DFT results

Q: What does rev-vdW-DF2 give for body-centered cubic Rb?
A: The unit cell volume (2 atoms) is 170.6 Å³.

Q: What does DFT-PBEsol give for BeCu$_2$SiSe$_4$ (I$\bar{4}$2m, no. 121)?
A: The volume of the unit cell (Z = 2) is 309.5 Å³.